Task: estimate the r2SCAN and r2SCAN+rVV10 result for Sr₂ZnSbN (P2₁/m).
Answer: highest infrared-active longitudinal optical mode frequency 657 cm-1

Task: estimate the r²SCAN result for KYW₂O₈ (C2/c).
Answer: highest infrared-active longitudinal optical mode frequency 945 cm-1

Q: What does r2SCAN and r2SCAN+rVV10 give for MgInSb (Pnma)?
A: The highest infrared-active longitudinal optical mode frequency is 240 cm-1.

Q: What does r2SCAN and r2SCAN+rVV10 give for Ba₅OS₄ (I4)?
A: The highest infrared-active longitudinal optical mode frequency is 307 cm-1.

Task: estimate the r²SCAN result for MgZnCo4S8 (F-43m).
Answer: highest infrared-active longitudinal optical mode frequency 431 cm-1

Task: estimate the r²SCAN result for BaTm2O4 (Pnma).
Answer: highest infrared-active longitudinal optical mode frequency 584 cm-1

Task: estimate the r²SCAN result for delafossite CuScO₂ (R-3m).
Answer: highest infrared-active longitudinal optical mode frequency 747 cm-1

Q: What does r2SCAN+U and HSE06 give for CaCrF₄ (I4/mcm)?
A: The highest infrared-active longitudinal optical mode frequency is 582 cm-1.

Task: estimate the r2SCAN and HSE06 result for CuF₃ (Im-3).
Answer: highest infrared-active longitudinal optical mode frequency 655 cm-1

Task: estimate the r²SCAN result for PbBiO2Cl (Cmcm).
Answer: highest infrared-active longitudinal optical mode frequency 561 cm-1

Q: What does r²SCAN give for Dy₂Be₂GeO₇ (P-42₁m)?
A: The highest infrared-active longitudinal optical mode frequency is 1026 cm-1.

Q: What does r²SCAN give for Ba₃CdTa₂O₉ (P-3m1)?
A: The highest infrared-active longitudinal optical mode frequency is 835 cm-1.

Task: estimate the r2SCAN+U and HSE06 result for MgCr₂O₆ (Amm2).
Answer: highest infrared-active longitudinal optical mode frequency 1115 cm-1

Q: What does r2SCAN+U and HSE06 give for 2H delafossite CuCrO₂?
A: The highest infrared-active longitudinal optical mode frequency is 772 cm-1.

Q: What does r2SCAN+U and HSE06 give for TmCrTeO6 (P-31c)?
A: The highest infrared-active longitudinal optical mode frequency is 750 cm-1.

Q: What does r²SCAN give for wurtzite LiBr?
A: The highest infrared-active longitudinal optical mode frequency is 381 cm-1.
Experiment gives LiBr (NaCl type, Fm-3m) a zone-centre LO phonon of 325 cm⁻¹ (infrared reflectivity oscillator fit).